Calculated properties

According to r2SCAN+rVV10, the (100) surface of Zr3Ba4S10 (I4/mmm) (top layer Zr3Ba4S10, then Zr3Ba4S10) has an offset of occupied surface levels above the VB edge of 0.40 eV and an isotropic surface stress f (tensile positive) of 0.9 N/m.
According to r²SCAN, the (111) surface of Sr(NO3)2 (Pa-3) (ending in 3 O over 3 O and 3 N) has an offset of occupied surface levels above the VB edge of 0.85 eV and an isotropic surface stress f (tensile positive) of 0.2 N/m.
At the r²SCAN level, the (100) surface of PtCu2Y2Ba3O10 (C2/m) (top layer YO2, then O) shows an offset of occupied surface levels above the VB edge of 0.55 eV and an isotropic surface stress f (tensile positive) of 0.0 N/m.
At the r2SCAN+U level, the (11-20) surface of K2MnF6 (P63mc) (ending in 2 F over K2MnF2) shows an offset of occupied surface levels above the VB edge of 0.48 eV and an isotropic surface stress f (tensile positive) of 0.0 N/m.
According to r²SCAN, the (11-20) surface of BaCa6O17P4 (R-3m) (top layer 2 Ca, then 4 O) has an offset of occupied surface levels above the VB edge of 0.38 eV and an isotropic surface stress f (tensile positive) of 0.1 N/m.
At the r2SCAN+rVV10 level, the (101) surface of GaNaK2P2 (Ibam) (top layer P, then K2NaGa) shows an offset of occupied surface levels above the VB edge of 0.16 eV, an E_CBM − ESS (lowest unoccupied surface state) of 0.16 eV and an isotropic surface stress f (tensile positive) of 0.2 N/m.
According to r²SCAN, the (021) surface of beta-rubidium oxalate (top layer O, then Rb) has an offset of occupied surface levels above the VB edge of 0.35 eV and an isotropic surface stress f (tensile positive) of 0.2 N/m.
At the r²SCAN level, the (100) surface of K2BeF4 (Pnma) (ending in KF over K) shows an offset of occupied surface levels above the VB edge of 0.40 eV and an isotropic surface stress f (tensile positive) of -0.3 N/m.
According to r²SCAN, the (10-14) surface of Ba6SnNb4O18 (R-3m) (ending in BaO over Ba) has an offset of occupied surface levels above the VB edge of 0.50 eV and an isotropic surface stress f (tensile positive) of 1.0 N/m.
According to r²SCAN, the (11-2) surface of monoclinic potassium gadolinium tungstate (top layer 2 O, then O) has an offset of occupied surface levels above the VB edge of 0.50 eV, an E_CBM − ESS (lowest unoccupied surface state) of 0.37 eV and an isotropic surface stress f (tensile positive) of 0.7 N/m.
At the r2SCAN+U level, the (11-20) surface of MoCrF6 (R-3) (top layer F, then F and F) shows an offset of occupied surface levels above the VB edge of 1.35 eV, an E_CBM − ESS (lowest unoccupied surface state) of 0.77 eV and an isotropic surface stress f (tensile positive) of -0.3 N/m.
At the r²SCAN level, the (10-14) surface of CaTi4(PO4)6 (R-3) (ending in O over Ti2O3, O and PO) shows an offset of occupied surface levels above the VB edge of 0.63 eV, an E_CBM − ESS (lowest unoccupied surface state) of 0.18 eV and an isotropic surface stress f (tensile positive) of 0.5 N/m.
At the r²SCAN level, the (11-20) surface of NdCsO2 (P6_3/mmc) (top layer NdCsO2, then NdCsO2) shows an offset of occupied surface levels above the VB edge of 0.29 eV and an isotropic surface stress f (tensile positive) of 0.0 N/m.
According to r2SCAN+rVV10, the (010) surface of C6H8MnO4 (C2/c) (top layer MnH2O2, then 2 H) has an offset of occupied surface levels above the VB edge of 0.25 eV, an E_CBM − ESS (lowest unoccupied surface state) of 0.37 eV and an isotropic surface stress f (tensile positive) of 0.0 N/m.
At the r²SCAN level, the (112) surface of magnesium chromate (Cmcm) (top layer O, then O, O and CrO) shows an offset of occupied surface levels above the VB edge of 0.66 eV and an isotropic surface stress f (tensile positive) of 1.0 N/m.
According to r2SCAN+rVV10, the (012) surface of C4H8Li2O8 (P-1) (ending in CHO2 over LiC2H3O) has an offset of occupied surface levels above the VB edge of 2.37 eV, an E_CBM − ESS (lowest unoccupied surface state) of 1.14 eV and an isotropic surface stress f (tensile positive) of -0.1 N/m.
At the r²SCAN level, the (101) surface of tetragonal magnesium fluoride (top layer F, then Mg) shows an offset of occupied surface levels above the VB edge of 0.59 eV, an E_CBM − ESS (lowest unoccupied surface state) of 0.36 eV and an isotropic surface stress f (tensile positive) of 0.9 N/m.
At the r²SCAN level, the (010) surface of CuLaBaO3 (Cmcm) (top layer Ba, then CuO2) shows an offset of occupied surface levels above the VB edge of 0.21 eV and an isotropic surface stress f (tensile positive) of 0.4 N/m.
At the r²SCAN level, the (01-1) surface of BaCuP2O7 (P-1) (ending in O over O, Ba and CuPO2) shows an offset of occupied surface levels above the VB edge of 0.57 eV and an isotropic surface stress f (tensile positive) of 0.3 N/m.
According to r²SCAN, the (011) surface of Ga3AlO6 (P-1) (ending in Ga over O) has an offset of occupied surface levels above the VB edge of 0.44 eV and an isotropic surface stress f (tensile positive) of -2.4 N/m.
At the r2SCAN+rVV10 level, the (001) surface of vanadyl molybdate (P4/n) (top layer O, then V and 4 O) shows an offset of occupied surface levels above the VB edge of 0.36 eV and an isotropic surface stress f (tensile positive) of 0.3 N/m.
According to r2SCAN+rVV10, the (100) surface of Hg3Te2Br2 (I2_13) (top layer a half layer of Br, then a half layer of Hg, a half layer of Br and Hg) has an offset of occupied surface levels above the VB edge of 0.59 eV and an isotropic surface stress f (tensile positive) of -0.1 N/m.
According to r2SCAN+U, the (112) surface of chromium vanadate-III (top layer 2 O, then O) has an offset of occupied surface levels above the VB edge of 0.55 eV, an E_CBM − ESS (lowest unoccupied surface state) of 0.31 eV and an isotropic surface stress f (tensile positive) of 2.4 N/m.
According to r²SCAN, the (010) surface of Al2SiO5 (Pnnm) (top layer AlO2 (out of AlO4), then a half layer of Si, 2 O (out of AlO4) and O) has an offset of occupied surface levels above the VB edge of 0.29 eV, an E_CBM − ESS (lowest unoccupied surface state) of 0.51 eV and an isotropic surface stress f (tensile positive) of -0.7 N/m.
According to r²SCAN, the (011) surface of zinc arsenate (P2_1/c) (top layer O (out of AsO), then Zn, O, As (out of AsO) and O) has an offset of occupied surface levels above the VB edge of 0.36 eV and an isotropic surface stress f (tensile positive) of 0.9 N/m.
At the r2SCAN+rVV10 level, the (101) surface of thulium nitrate (P2_1/c) (top layer O (out of NO3), then O (out of NO), a half layer of O, N (out of NO), TmO, NO2 (out of NO3) and NO2) (remark: 4f levels left out) shows an offset of occupied surface levels above the VB edge of 0.82 eV, an E_CBM − ESS (lowest unoccupied surface state) of 0.22 eV and an isotropic surface stress f (tensile positive) of 0.4 N/m.